Simulation summary

Ni<sub>4</sub>S (P-42<sub>1</sub>c) by r2SCAN => CIELAB lightness 76, redness (a*) -1, CIELAB yellow-blue coordinate b* 1, chroma in the CIE L*a*b* colour space 1